Calculated properties

Compound, Space group, System, Theory, Result
Fe4Co3Ni, P2/m, -, PBEsol+DMFT at 600 K with a fixed double counting, "minimum of the magnetic-ion character at the VBM and at the CBM (DMFT, 0 if gapless or if the gap is set by a wide band) 0.00 %; DMFT average long-lived local moment per Fe atom 2.38 μB"
Pd6BiSe2, I4mm, -, PBEsol+DMFT at 600 K with a fixed double counting, "minimum of the magnetic-ion character at the VBM and at the CBM (DMFT, 0 if gapless or if the gap is set by a wide band) 0.00 %"
cubic BaMoO3, -, "double counting: following, bands: r2scan, kelvin: 600", r²SCAN+DMFT at 600 K, "minimum of the magnetic-ion character at the VBM and at the CBM (DMFT, 0 if gapless or if the gap is set by a wide band) 0.00 %"
VCoPd, I4mm, -, PBEsol+DMFT at 600 K with a fixed double counting, "minimum of the magnetic-ion character at the VBM and at the CBM (DMFT, 0 if gapless or if the gap is set by a wide band) 0.00 %"
Ti3MoMn4, Im-3m, "double counting: fixed, bands: pbesol, kelvin: 600", PBEsol+DMFT at 600 K with a fixed double counting, "minimum of the magnetic-ion character at the VBM and at the CBM (DMFT, 0 if gapless or if the gap is set by a wide band) 0.00 %"
Zr2MoIn, P4/mmm, -, PBEsol+DMFT at 600 K with a fixed double counting, "minimum of the magnetic-ion character at the VBM and at the CBM (DMFT, 0 if gapless or if the gap is set by a wide band) 0.00 %"
Ti4GeN2, Cmcm, -, r²SCAN+DMFT at 600 K with a fixed double counting, "minimum of the magnetic-ion character at the VBM and at the CBM (DMFT, 0 if gapless or if the gap is set by a wide band) 0.00 %"
Sr4CaTi4VN10, P21/m, "double counting: following, bands: pbesol, kelvin: 600", PBEsol+DMFT at 600 K, "minimum of the magnetic-ion character at the VBM and at the CBM (DMFT, 0 if gapless or if the gap is set by a wide band) 0.00 %"